Crystal & Symmetry & Case & Functional & Remark & Result & experiment \\
\hline
Li$_{2}$Te$_{2}$O$_{5}$ & P2$_{1}$/c & - & r2SCAN+rVV10 & - & nearest neighbours (Te–O) 1.86 Å; nearest neighbours (Li–O) 1.93 Å & - \\
TaMn4Os & F-43m & - & r²SCAN & without LO-TO splitting & highest zone-center phonon frequency 284 cm⁻¹ & - \\
α-PbO2-type SnO$_{2}$ & - & Nb substitutional on Sn & HSE06 & - & transition level above valence band (+1/0) 3.11 eV; transition level below conduction band (+1/0) 0.02 eV & - \\
ordered PbSnTe$_{0.5}$S$_{0.5}$Se & Cm & SL with (m, n) = (1, 1) & rev-vdW-DF2 & - & volume 29 Å³ per atom & - \\
MnCrTiC & P4/nmm & - & r²SCAN & - & formation energy -0.4 eV per atom & - \\
NiBaC & P$\bar{3}$m1 & - & r²SCAN & - & density 5.58 g/cm³; energy above competing phases 32 meV/atom; cohesive energy 4.86 eV/atom; states at Fermi level 0.56 per eV per atom & - \\
C38-type AlMnGe & - & double counting: fixed, bands: r2scan, kelvin: 600 & r2SCAN+DMFT at 600 K with a fixed double counting & - & magnetic ions' share of the states at the poorer edge of the gap by DMFT, taken as 0 if there is no gap or a wide band sets it 0.00 % & - \\
CdIr2Sn2 & P-3m1 & - & MS0 & - & theoretical band gap 0.0 eV & - \\
CrCuSbO$_{6}$ & P4$_{2}$nm & - & r2SCAN+U & - & energy above hull 99 meV/atom; density 6.00 g/cm³; formation energy with spin-orbit coupling -1.433 eV/atom & - \\
GaInSe$_{2}$Te & Cm & - & r2SCAN+D3(BJ) & - & lowest optical phonon at the zone centre (negative if imaginary) 15.44 cm⁻¹ & - \\
VLiRb$_{2}$Cl$_{6}$ & C2/m & (100) surface plane, top layer Rb, then Cl, from the bulk band edges & r2SCAN+U & - & surface electron affinity 4.3 eV & - \\
Zn$_{5}$Co$_{5}$Y$_{2}$ & Pmmm & - & r²SCAN & - & resistivity times mean free path along worst axis 22.4 ×10⁻¹⁶ Ω m²; spin polarisation of current 56 % & - \\
Cu$_{8}$ZrMg$_{3}$ & P3m1 & - & r²SCAN & - & mean Bader basin volume (Mg) 6.1 Å³; mean Bader basin volume (Zr) 15.6 Å³; mean Bader basin volume (Cu) 17.0 Å³ & - \\
Ir$_{4}$CoSc$_{5}$ & P4/mmm & - & r²SCAN & - & colour CIELAB (L*) 76; colour CIELAB (a*) 6; colour CIELAB (b*) 15; colour CIELAB (C*) 16 & - \\
Ge$_{2}$N$_{2}$O & Cmc2$_{1}$ & +3% strain applied along the [010] axis & r2SCAN+D3(BJ)-ATM & - & lowest optical phonon at the zone centre (negative if imaginary) 143.6 cm⁻¹; mean electronic relative permittivity 3.836; long-wavelength refractive index (mean over directions) 1.959 & Ge2N2O (phase not stated): refractive index 1.8 (film, GeO2 layer nitrided by long ammonia anneal) \\
In$_{4}$Pt & P4/mmm & - & r²SCAN & - & nearest neighbours (Pt–In) 2.76 Å & - \\
K2LiPt2O6 & C2/m & - & r²SCAN & - & resistivity times mean free path along worst axis 481 ×10⁻¹⁶ Ω m²; spin polarisation of current -93 % & - \\
NbSe2Br2 & C2/m & electrons & HSE06+SOC & - & Seebeck coefficient at 900 K (doping 1e+18 per cm³) -758 μV/K; Seebeck coefficient at 900 K (doping 1e+19 per cm³) -560 μV/K; Seebeck coefficient at 900 K (doping 1e+20 per cm³) -361 μV/K; Seebeck coefficient at 900 K (doping 1e+21 per cm³) -158 μV/K & - \\
Cu2Al3 & P-3m1 & +2% uniaxial strain along [11-20] & HSE06 & without LO-TO splitting & highest zone-center phonon frequency 347 cm⁻¹ & - \\
Zn$_{2}$Cu$_{4}$VSc & P4/mmm & - & r²SCAN & - & shear modulus 51.7 GPa; Young's modulus 136 GPa; Poisson ratio 0.32; density 7.41 g/cm³; hydrostatic bulk modulus 123 GPa; universal anisotropy index 3.1 & - \\
SnAuTe$_{4}$ & P2/m & - & r2SCAN+rVV10 & - & mean interband ε2 from 800 to 2500 nm 18 & - \\
Ir$_{2}$BaGeP & I4mm & - & r²SCAN & - & states at Fermi level with spin-orbit coupling 0.36 per eV per atom & - \\
TiNaI$_{4}$ & P2/m & - & HSE06 & - & theoretical band gap 2.4 eV & - \\
C$_{15}$H$_{18}$Cl$_{2}$S$_{2}$ & C2/c & - & r2SCAN+rVV10 & - & mean Bader charge (C) -0.05 e; mean Bader charge (H) 0.05 e; mean Bader charge (S) 0.23 e; mean Bader charge (Cl) -0.33 e & - \\